Calculated properties

Within r2SCAN+U, CuCoGaO4 (Imma) is found to have an isochoric molar heat capacity at 50 K of 11.9 J/(mol K), an isochoric molar heat capacity at 100 K of 44.8 J/(mol K), an isochoric molar heat capacity at 200 K of 102.9 J/(mol K), an isochoric molar heat capacity at 298 K of 133.0 J/(mol K), an isochoric molar heat capacity at 600 K of 162.4 J/(mol K) and an isochoric molar heat capacity at 1000 K of 170.1 J/(mol K).
La$_3$Ni$_2$Cu$_9$ (#71) was studied in r2SCAN, where its energy above the ground-state hull equals 48 meV per atom, its E$_{coh}$ equals 4.15 eV per atom, its total DOS at the Fermi energy equals 0.40 per eV per atom, its Sommerfeld parameter γ from the bare DOS at E$_F$ equals 13.0 mJ/(mol K²) and its mass density equals 7.96 g/cm3.
Hf2MoPb (P4/mmm) was studied in PBEsol+DMFT, where its electronic specific heat coefficient C$_{el}$/T equals 4.420 mJ/(mol K²).
Within PBEsol+DMFT, PtCoNiCu$_3$ (#8) is found to have an electronic specific heat coefficient C$_{el}$/T of 86.94 mJ/(mol K²).
Within r2SCAN, SrRu2Zn2B (P4/mmm) is found to have an energy above the ground-state hull of 30 meV per atom, an E$_{coh}$ of 4.17 eV per atom, a total DOS at the Fermi energy of 0.63 per eV per atom, a Sommerfeld parameter γ from the bare DOS at E$_F$ of 8.94 mJ/(mol K²) and a mass density of 7.15 g/cm3.
RhIrPd$_2$ (#160) was studied in r2SCAN, where its energy above the ground-state hull equals 76 meV per atom, its E$_{coh}$ equals 5.13 eV per atom, its total DOS at the Fermi energy equals 1.19 per eV per atom, its Sommerfeld parameter γ from the bare DOS at E$_F$ equals 11.24 mJ/(mol K²), its mass density equals 14.62 g/cm3 and its SOC-corrected formation energy equals 0.053 eV per atom.
Fe$_{54}$Co$_{18}$Ta$_{18}$B$_{10}$ glass was studied in r2SCAN (remark: a learned potential made the glass), where its vibrational entropy at 300 K equals 3.54 k_B per atom and its E$_{ZPE}$ equals 40.5 meV per atom.
Within r2SCAN+rVV10, harmonic, chalcopyrite AgGaSe$_2$ is found to have an ω$_{upper}$/ω$_{lower}$ of the lowest phonon gap (r2SCAN, 1 if none) of 1.05, a zero-point energy (r2SCAN) of 26.1 meV per atom and a harmonic vibrational entropy at 298 K from r2SCAN of 163.6 J/(mol K). Measurements on it find a standard entropy of 159.6 J/(mol K) (298 K, EMF).
Ti$_2$GaSi (#194) was studied in PBEsol+DMFT, where its electronic specific heat coefficient C$_{el}$/T equals 6.316 mJ/(mol K²).
Within r2SCAN, Ti$_7$VN$_8$ (#225) is found to have an energy above the ground-state hull of 5 meV per atom, an E$_{coh}$ of 6.60 eV per atom, a total DOS at the Fermi energy of 0.36 per eV per atom, a Sommerfeld parameter γ from the bare DOS at E$_F$ of 13.6 mJ/(mol K²) and a mass density of 5.48 g/cm3.
ScAg$_2$In$_4$ (#123) was studied in r2SCAN, where its energy above the ground-state hull equals 21 meV per atom, its E$_{coh}$ equals 3.00 eV per atom, its total DOS at the Fermi energy equals 0.34 per eV per atom, its Sommerfeld parameter γ from the bare DOS at E$_F$ equals 5.67 mJ/(mol K²) and its mass density equals 7.74 g/cm3.
K3Ba2US6 (C2/m) was studied in r2SCAN+rVV10, where its vibrational entropy at 50 K equals 56 J/(mol K), its vibrational entropy at 100 K equals 161 J/(mol K), its vibrational entropy at 200 K equals 325 J/(mol K), its vibrational entropy at 298 K equals 436 J/(mol K), its vibrational entropy at 600 K equals 638 J/(mol K) and its vibrational entropy at 1000 K equals 791 J/(mol K).
Within PET-OMat, harmonic, at constant volume, on a structure that the potential relaxed and DFT didn't, Fe2Ni2Ir (Cmcm) is found to have a harmonic vibrational heat capacity at T = 298 K using a machine-learning force field (MLFF) of 116.5 J/(mol K).
Within r2SCAN, InSn$_4$ (#65) is found to have an energy above the ground-state hull of 108 meV per atom, an E$_{coh}$ of 2.98 eV per atom, a total DOS at the Fermi energy of 0.48 per eV per atom, a Sommerfeld parameter γ from the bare DOS at E$_F$ of 5.60 mJ/(mol K²), a mass density of 7.15 g/cm3 and a SOC-corrected formation energy of 0.109 eV per atom.
Sc$_2$PdAg (#123) was studied in r2SCAN, where its energy above the ground-state hull equals 3 meV per atom, its E$_{coh}$ equals 4.34 eV per atom, its total DOS at the Fermi energy equals 0.71 per eV per atom, its Sommerfeld parameter γ from the bare DOS at E$_F$ equals 6.68 mJ/(mol K²) and its mass density equals 6.69 g/cm3.
Ti2N (P-3m1) (on the lattice of Hf2N) was studied in PBEsol+DMFT, where its electronic specific heat coefficient C$_{el}$/T equals 8.196 mJ/(mol K²).
CoNiRh (#44) was studied in r2SCAN, where its energy above the ground-state hull equals 41 meV per atom, its E$_{coh}$ equals 4.92 eV per atom, its total DOS at the Fermi energy equals 0.97 per eV per atom, its Sommerfeld parameter γ from the bare DOS at E$_F$ equals 6.84 mJ/(mol K²) and its mass density equals 10.21 g/cm3.
TaNiSi$_4$ (#166) was studied in PBEsol+DMFT, where its electronic specific heat coefficient C$_{el}$/T equals 7.248 mJ/(mol K²).
Na$_5$NpSe$_6$ (#12) was studied in r2SCAN+rVV10, where its energy above the ground-state hull equals 105 meV per atom, its E$_{coh}$ equals 3.39 eV per atom, its total DOS at the Fermi energy equals 0.68 per eV per atom, its Sommerfeld parameter γ from the bare DOS at E$_F$ equals 19.3 mJ/(mol K²), its mass density equals 4.56 g/cm3 and its SOC-corrected formation energy equals -1.177 eV per atom.
The (001) surface of Ta$_4$NbC$_4$ (#87) (4.4 Å thick) was studied in PBEsol+DMFT, where its electronic specific heat coefficient C$_{el}$/T equals 11.763 mJ/(mol K²).
Fe$_{73}$Hf$_{15}$Si$_{12}$ glass was studied in r2SCAN (remark: a learned potential made the glass; some cells are partly ordered), where its vibrational entropy at 300 K equals 3.64 k_B per atom and its E$_{ZPE}$ equals 36.8 meV per atom.
Within r2SCAN, ordered MgIn$_{0.5}$Ga$_{0.5}$ (#123) is found to have an energy above the ground-state hull of 41 meV per atom, an E$_{coh}$ of 2.28 eV per atom, a total DOS at the Fermi energy of 0.33 per eV per atom, a Sommerfeld parameter γ from the bare DOS at E$_F$ of 1.56 mJ/(mol K²) and a mass density of 4.70 g/cm3.
Within r2SCAN, AuNZr3 (Cmcm, No. 63) is found to have an energy above the ground-state hull of 0.0 meV per atom, an E$_{coh}$ of 6.21 eV per atom, a total DOS at the Fermi energy of 0.63 per eV per atom, a Sommerfeld parameter γ from the bare DOS at E$_F$ of 7.40 mJ/(mol K²), a mass density of 9.17 g/cm3 and a SOC-corrected formation energy of -1.174 eV per atom.
Within r2SCAN, Ta4W5Mo4 (C2/m) is found to have an energy above the ground-state hull of 50 meV per atom, an E$_{coh}$ of 7.35 eV per atom, a total DOS at the Fermi energy of 0.42 per eV per atom, a Sommerfeld parameter γ from the bare DOS at E$_F$ of 13.0 mJ/(mol K²), a mass density of 15.83 g/cm3 and a SOC-corrected formation energy of -0.100 eV per atom.